Simulation summary

- PuHCl6 [C2/c]: r2SCAN+rVV10 E_VBM − E_VBM(opposite spin) 0.20 eV, opposite-spin conduction band edge above the CBM 0.70 eV
- Mg2MnMoO6 [P1]: r2SCAN+U E_VBM − E_VBM(opposite spin) 2.00 eV, opposite-spin conduction band edge above the CBM 1.20 eV
- BaHoFe4O7 [#1]: r2SCAN+U E_VBM − E_VBM(opposite spin) 0.23 eV, opposite-spin conduction band edge above the CBM 0.43 eV
- Rb3CePm2Se6 [#12]: r2SCAN+rVV10 E_VBM − E_VBM(opposite spin) 1.43 eV, opposite-spin conduction band edge above the CBM 0.05 eV
- NH4AmHP3O10 [P-1]: r2SCAN+rVV10 E_VBM − E_VBM(opposite spin) 2.15 eV, opposite-spin conduction band edge above the CBM 2.58 eV
- K2MoH7 [#15]: DFT (r2SCAN) E_VBM − E_VBM(opposite spin) 1.71 eV, opposite-spin conduction band edge above the CBM 1.51 eV
- LaCeO2Se [#156]: DFT (r2SCAN) E_VBM − E_VBM(opposite spin) 2.00 eV, opposite-spin conduction band edge above the CBM 0.25 eV
- NpPuBr5 [#11]: r2SCAN+rVV10 E_VBM − E_VBM(opposite spin) 3.01 eV, opposite-spin conduction band edge above the CBM 0.77 eV
- Hg3USe2Cl6 [C2/m]: r2SCAN+rVV10 E_VBM − E_VBM(opposite spin) 1.47 eV, opposite-spin conduction band edge above the CBM 0.00 eV
- KNa2PuCl6 [R3]: r2SCAN+U E_VBM − E_VBM(opposite spin) 1.82 eV, opposite-spin conduction band edge above the CBM 1.69 eV
- KCaCo2Cl8 [#2]: r2SCAN+U+rVV10 E_VBM − E_VBM(opposite spin) 0.25 eV, opposite-spin conduction band edge above the CBM 5.20 eV
- CsCaMnCl6 [C2]: r2SCAN+U+rVV10 E_VBM − E_VBM(opposite spin) 0.61 eV, opposite-spin conduction band edge above the CBM 2.59 eV